Within r2SCAN+rVV10, Bi4In9Ga3S24 [Pm] is found to have a formation energy relative to the convex hull of 2 meV atom⁻¹, an E_coh per atom of 3.63 eV atom⁻¹, a mass per unit volume of 5.02 g/cm³ and a ΔEf with SOC of -0.678 eV atom⁻¹. Within DFT (r2SCAN), Sc5RuRh4 [P4/mmm] is found to have a volume of 16.5 Å³ per atom. Within rVV10, Zr2SnS2Se4 [P3m1] (remark: doubtful: the gap is so narrow that the bands may be inverted) is found to have a directionally averaged hole effective mass (harmonic mean) of 0.279 m_0. InIrF6 [C2/m] was studied in r2SCAN+rVV10, where its phonon contribution to the Helmholtz free energy (T = 50 K) equals 54 meV atom⁻¹, its phonon contribution to the Helmholtz free energy (T = 100 K) equals 51 meV atom⁻¹, its phonon contribution to the Helmholtz free energy (T = 200 K) equals 37 meV atom⁻¹, its phonon contribution to the Helmholtz free energy (T = 298 K) equals 15 meV atom⁻¹, its phonon contribution to the Helmholtz free energy (T = 600 K) equals -90 meV atom⁻¹ and its phonon contribution to the Helmholtz free energy (T = 1000 K) equals -287 meV atom⁻¹.